DFT results

* TaWRe2 (space group Fm-3m): r2SCAN meta-GGA magnetic moment 0.00 μB/formula unit
* GaSnNO4 (space group Pmn21): r²SCAN+rVV10 magnetic moment 0.00 μB/formula unit
* HfTa4C5 (space group I4/m): r2SCAN meta-GGA magnetic moment 0.00 μB/formula unit
* BaLaRh4P4 (space group P4/mmm): r2SCAN meta-GGA magnetic moment 0.00 μB/formula unit
* RbHo3Al10C10 (space group P63/mmc): r2SCAN meta-GGA (remark: 4f moments left out) magnetic moment 0.00 μB/formula unit
* Li2BaPb (space group Pmmn): r2SCAN meta-GGA magnetic moment 0.00 μB/formula unit
* BeMnO2 (space group I-42d): RS-DDH (remark: not the ground state) magnetic moment 5.0 μB/formula unit
* Al2CTe (space group I-42d): r2SCAN meta-GGA magnetic moment 0.00 μB/formula unit
* K4CeAc3S8 (space group R-3m): r²SCAN+rVV10 magnetic moment 1.00 μB/formula unit
* IrCo2Ni (space group P3m1): GGA-PBEsol (remark: another spin order may be lower) magnetic moment 4.51 μB/formula unit
* LiTiRhSi (space group F-43m): r2SCAN meta-GGA magnetic moment 0.00 μB/formula unit
* Pb2LuSbO6 (space group R-3): r2SCAN meta-GGA magnetic moment 0.00 μB/formula unit